At the r2SCANh level, K<sub>2</sub>ZnSiO<sub>4</sub> (space group #82) shows a computed minimum direct band gap of 5.54 eV, a D<sub>calc</sub> of 3.42 g/cm³ and an E<sub>hull</sub> (compound itself excluded from the hull) of -26 meV/atom.
At the HSE06 level, BeAsP (space group P21) shows a computed minimum direct band gap of 2.36 eV, a D<sub>calc</sub> of 3.40 g/cm³ and an E<sub>hull</sub> (compound itself excluded from the hull) of 76 meV/atom.
According to HSE06, Li2BeP4O12 (space group I-4) has a computed minimum direct band gap of 7.95 eV, a D<sub>calc</sub> of 2.54 g/cm³ and an E<sub>hull</sub> (compound itself excluded from the hull) of 46 meV/atom.
According to HSE06, bismuth uranate (space group #164) has a computed minimum direct band gap of 3.14 eV.
According to HSE06, cadmium diarsenide (space group #98) has a computed minimum direct band gap of 1.49 eV.
At the HSE06 level, Rb<sub>2</sub>NaTlF<sub>6</sub> (space group #225) shows a computed minimum direct band gap of 5.73 eV.
According to HSE06, Ac<sub>2</sub>BeO<sub>4</sub> (space group #12) has a computed minimum direct band gap of 5.24 eV, a D<sub>calc</sub> of 8.89 g/cm³ and an E<sub>hull</sub> (compound itself excluded from the hull) of 106 meV/atom.
According to HSE06, AcSCl (space group #216) has a computed minimum direct band gap of 4.80 eV.
According to HSE06, Ca3SbN (space group Pm-3m) has a computed minimum direct band gap of 1.10 eV.
According to HSE06, olivine-type Mg<sub>2</sub>SnSe<sub>4</sub> has a computed minimum direct band gap of 2.40 eV and a D<sub>calc</sub> of 4.52 g/cm³.
According to HSE06, sodium metaborate (space group #36) has a computed minimum direct band gap of 6.15 eV.
According to HSE06, Sr<sub>3</sub>Sc<sub>2</sub>O<sub>5</sub>Br<sub>2</sub> (space group #139) has a computed minimum direct band gap of 6.01 eV.